Computed values

Pt4Rh3Zn2 [C2/m, #12] / r2SCAN / resistivity times mean free path along worst axis 20.6 ×10⁻¹⁶ Ω m² / spin polarisation of current 3 %
Bi2Pd3Sb [Cmcm, #63] / r2SCAN / resistivity times mean free path along worst axis 13.9 ×10⁻¹⁶ Ω m²
Al3Hf2Pt [R-3m, #166] / r2SCAN / resistivity times mean free path along worst axis 40.2 ×10⁻¹⁶ Ω m²
Ti4Rh3 [R-3] / r2SCAN / resistivity times mean free path along worst axis 17.9 ×10⁻¹⁶ Ω m²
EuKS4Si [P2_1/m, #11] / r2SCAN / resistivity times mean free path along worst axis 626 ×10⁻¹⁶ Ω m² / spin polarisation of current 91 %
Al4Ca2Sr [Immm, #71] / r2SCAN / resistivity times mean free path along worst axis 40.0 ×10⁻¹⁶ Ω m²
Al6CaPt [P4/mmm, #123] / r2SCAN / resistivity times mean free path along worst axis 19.2 ×10⁻¹⁶ Ω m²
As3S2Sc6Te [C2/m, #12] / r2SCAN / resistivity times mean free path along worst axis 25.5 ×10⁻¹⁶ Ω m²
Pt6ZnZr [P4/mmm, #123] / r2SCAN / resistivity times mean free path along worst axis 12.9 ×10⁻¹⁶ Ω m²
Au2Bi4LaY [P4mm, #99] / r²SCAN+rVV10 / resistivity times mean free path along worst axis 35.1 ×10⁻¹⁶ Ω m²
Ho5Ir2 [C2/c, #15] / r2SCAN / resistivity times mean free path along worst axis 36.6 ×10⁻¹⁶ Ω m²
CIn2La4 [I4_1/amd, #141] / r2SCAN / resistivity times mean free path along worst axis 45.9 ×10⁻¹⁶ Ω m²